First-principles data

Li₃BN₂ (P4₂/mnm, #136) | Meep, on r²SCAN with the gap of HSE06 | flat-lens zone efficiency η under 532 nm illumination 23.8 %